Rb2CsScF6 (I4/m), (110) biaxial strain, ε∥ = +2.4%, ε⊥ = 0 / PET-MAD-S 1.6+D3(BJ) (machine-learned potential) / energy relative to the unstrained cell 6.357 meV/atom / mean in-plane stress, positive in tension 1.995 GPa